TiMoAs2 (titanium molybdenum arsenide) (space group Pmc2_1), (110) slab / RPBE / hydrogen adsorption energy calculated with the RPBE functional -0.28 eV